Calculated properties

According to DFT-r2SCAN, PrCrGe₃ (P6₃/mmc) has a vibrational entropy S_vib at T = 50 K of 19.0 J/(mol K), a vibrational entropy S_vib at T = 100 K of 62.0 J/(mol K), a vibrational entropy S_vib at T = 200 K of 131.0 J/(mol K), a vibrational entropy S_vib at T = 298 K of 177.0 J/(mol K), a vibrational entropy S_vib at T = 600 K of 261.5 J/(mol K) and a vibrational entropy S_vib at T = 1000 K of 325.0 J/(mol K).
According to DFT-r2SCAN, Sr₂ZnIrO₆ (I4/m) has a vibrational entropy S_vib at T = 50 K of 20 J/(mol K), a vibrational entropy S_vib at T = 100 K of 71 J/(mol K), a vibrational entropy S_vib at T = 200 K of 167 J/(mol K), a vibrational entropy S_vib at T = 298 K of 242 J/(mol K), a vibrational entropy S_vib at T = 600 K of 397 J/(mol K) and a vibrational entropy S_vib at T = 1000 K of 520 J/(mol K).